* Ge2 Mg1 Pd1 Sr1 in I-4m2: r²SCAN Mg quadrupolar coupling magnitude 1.27 MHz, Mg NQR frequency ν<sub>NQR</sub> (highest line) 0.382 MHz, principal component of the electric field gradient at the germanium site -7.89 ×10²¹ V/m², asymmetry parameter of the electric field gradient at Ge 0.25, Ge quadrupolar coupling magnitude 37.4 MHz, Ge NQR frequency ν<sub>NQR</sub> (highest line) 6.20 MHz
* Ca6 N2 Sn3 Sr1 in Cmmm: r²SCAN N quadrupolar coupling magnitude 0.670 MHz, N NQR frequency ν<sub>NQR</sub> (highest line) 0.654 MHz
* Be1 Na1 Sc1 Te3 in Cmcm: r²SCAN+rVV10 Be quadrupolar coupling magnitude 0.221 MHz, Be NQR frequency ν<sub>NQR</sub> (highest line) 0.122 MHz, principal component of the electric field gradient at the scandium site 2.28 ×10²¹ V/m², asymmetry parameter of the electric field gradient at Sc 0.38, Sc quadrupolar coupling magnitude 12.1 MHz, Sc NQR frequency ν<sub>NQR</sub> (highest line) 2.56 MHz
* Cu1 Fe4 Ni1 O8 in C2/m: r²SCAN+U Ni quadrupolar coupling magnitude 9.51 MHz, Ni NQR frequency ν<sub>NQR</sub> (highest line) 4.76 MHz
* Na8 S1 Sb2 in C2/m: r²SCAN+rVV10 S quadrupolar coupling magnitude 3.69 MHz, S NQR frequency ν<sub>NQR</sub> (highest line) 1.89 MHz
* I1 K1 O6 Rh1 in P312: r²SCAN O quadrupolar coupling magnitude 8.36 MHz, O NQR frequency ν<sub>NQR</sub> (highest line) 2.23 MHz
* Zn2InSbO6 in R3: r²SCAN Sb quadrupolar coupling magnitude 7.31 MHz, Sb NQR frequency ν<sub>NQR</sub> (highest line) 2.19 MHz
* Co1 La3 Pd1 in P2<sub>1</sub>/c: r²SCAN Pd quadrupolar coupling magnitude 167 MHz, Pd NQR frequency ν<sub>NQR</sub> (highest line) 44.6 MHz
* Cu1 Mn1 Se5 Sn2 in Cmc2<sub>1</sub>: r²SCAN Mn quadrupolar coupling magnitude 12.3 MHz, Mn NQR frequency ν<sub>NQR</sub> (highest line) 3.33 MHz
* K2WBr2Cl4 in I4/m: r²SCAN+U+rVV10 Cl quadrupolar coupling magnitude 22.3 MHz, Cl NQR frequency ν<sub>NQR</sub> (highest line) 11.4 MHz
* Ba2 Hf1 S2 Te2 in I4/mmm: r²SCAN+rVV10 S quadrupolar coupling magnitude 2.06 MHz, S NQR frequency ν<sub>NQR</sub> (highest line) 1.03 MHz
* In1 Pd3 Sr2 in P6<sub>3</sub>/mmc: r²SCAN Pd quadrupolar coupling magnitude 141 MHz, Pd NQR frequency ν<sub>NQR</sub> (highest line) 42.0 MHz, principal component of the electric field gradient at the indium site -7.03 ×10²¹ V/m², asymmetry parameter of the electric field gradient at In 0.00, In quadrupolar coupling magnitude 131 MHz, In NQR frequency ν<sub>NQR</sub> (highest line) 21.9 MHz
* strontium zirconium selenide in Pnma: r²SCAN+rVV10 Zr quadrupolar coupling magnitude 16.2 MHz, Zr NQR frequency ν<sub>NQR</sub> (highest line) 4.67 MHz
* Ag2 In3 Y3 in P-62m: r²SCAN In quadrupolar coupling magnitude 187 MHz, In NQR frequency ν<sub>NQR</sub> (highest line) 31.2 MHz
* Co2 Cu1 La1 in Pmmn: r²SCAN Co quadrupolar coupling magnitude 61.4 MHz, Co NQR frequency ν<sub>NQR</sub> (highest line) 13.1 MHz, principal component of the electric field gradient at the copper site 5.20 ×10²¹ V/m², asymmetry parameter of the electric field gradient at Cu 0.42, Cu quadrupolar coupling magnitude 27.7 MHz, Cu NQR frequency ν<sub>NQR</sub> (highest line) 14.2 MHz
* Cu2 Ru1 Zn8 in C2/m: r²SCAN Cu quadrupolar coupling magnitude 7.80 MHz, Cu NQR frequency ν<sub>NQR</sub> (highest line) 4.28 MHz